r2SCAN+rVV10 run on C7H4N3OTl (space group P2_1/c) finished: energy above the convex hull = 366 meV per atom, cohesive energy Ec = 5.11 eV/atom, mass per unit volume = 3.03 g cm⁻³, E_form (SOC) = 0.083 eV/atom